RaBa$_2$PbTe$_4$ [#65] was studied in r2SCAN meta-GGA, where its volume of the unit cell equals 681.8 Å³, its number of atoms in the cell equals 16 and its volume per atom equals 42.61 Å³. Within DFT (PBEsol), Mg$_4$CuGa [#97] is found to have a volume of the unit cell of 225.1 Å³ and a number of atoms in the cell of 12. Within r2SCAN meta-GGA, Ti$_2$O$_3$S [#5] is found to have a volume of the unit cell (96 atoms) of 1387 Å³ and a volume per atom of 14.45 Å³. Within DFT (PBE), Au$_9$Ag$_2$NiIn$_3$ [#156] is found to have a volume of the unit cell (Z = 1) of 307.9 Å³. Within N12, MgV$_3$N [#221] is found to have a volume of the unit cell of 61.91 Å³, a number of atoms in the cell of 5 and a volume per atom of 12.38 Å³. Pd3Sn [P-6m2] was studied in SevenNet-0 (machine-learned potential), where its volume of the unit cell equals 70.31 Å³, its number of atoms in the cell equals 4 and its volume per atom equals 17.58 Å³. Within r2SCAN meta-GGA, TiPdAu [#107] is found to have a volume of the unit cell (6 atoms) of 95.78 Å³. RhIr$_2$ [#71] was studied in r2SCAN meta-GGA, where its volume of the unit cell equals 84.12 Å³, its number of formula units Z equals 2 and its volume per atom equals 14.02 Å³. Cs$_6$Ga$_{13}$Ge$_{13}$As$_8$ [#216] was studied in r²SCAN+rVV10, where its volume of the unit cell equals 3882 Å³ and its number of formula units Z equals 4. W$_2$MoSi$_6$ [#21] was studied in r2SCAN meta-GGA, where its volume of the unit cell equals 239.9 Å³ and its number of atoms in the cell equals 18. Within r²SCAN+rVV10, PtBr$_2$ [#166] is found to have a volume of the unit cell (hexagonal axes) of 227.3 Å³ and a number of atoms in the cell of 9. Within HSE06 hybrid DFT, SrCu2ZnO4 [I4mm] is found to have a volume of the unit cell of 216.0 Å³ and a number of atoms in the cell of 16.